Calculated properties

[DFT (r2SCAN)] CdMgSi2Sb2As2 (No. 5): unit cell volume (16 atoms) = 428.7 Å³